According to r2SCAN, Al$_2$Ca (space group P6$_3$/mmc, No. 194) has an absorption of a small sphere in water (400 to 700 nm) of 12 μm²/μm³ and an absorption of a small sphere in water (700 to 1350 nm) of 1.6 μm²/μm³.
According to r²SCAN+U shifted to the HSE06 gap, PbFe$_2$Se$_4$O$_{12}$ (space group P1, No. 1) has an onset of direct absorption at 1 per μm of 3.32 eV, a computed onset above band gap of 0.09 eV, an onset of direct absorption at 10 per μm of 3.79 eV, a direct absorption at 589 nm of 0.00 per μm and an efficiency of an ideal solar cell 0.5 μm thick by direct absorption of 2.1 %.
At the PET-MAD-S 1.6 (machine-learned potential) level, WScO$_4$ (space group I4$_1$/a, No. 88) shows a lowest optical phonon at the zone centre (negative if imaginary) of 40.48 cm⁻¹.
According to r2SCAN, PrRh2Sn4 (space group Pnma) has an electrons per atom (filled shells, Pr 5d) of 2.5, a band centre from the Fermi level (filled shells, Pr 5d) of -2.85 eV, an electrons per atom (filled shells, Rh 4d) of 8.5, a band centre from the Fermi level (filled shells, Rh 4d) of -2.72 eV, an electrons per atom (filled shells, Sn 5s) of 1.4 and a band centre from the Fermi level (filled shells, Sn 5s) of -7.80 eV.